WC run on Co1 Cu1 La1 P2 in I4̄m2, No. 119 finished: unit cell volume (10 atoms) = 154.8 Å³
DFT-r2SCAN run on Ge1 Mg1 Se2 in Cmc2₁, No. 36 (remark: doubtful: it relaxed to a cell whose proportions differ from the given one's by over 8%) finished: cell volume V = 405.6 Å³, number of atoms in the cell = 16
DFT-r2SCAN run on P2O5 in C2/c finished: unit cell volume (Z = 4) = 264.3 Å³
r2SCAN+rVV10 run on Ca5Y3Se8 in R-3m finished: cell volume V (hexagonal axes, 48 atoms) = 1185 Å³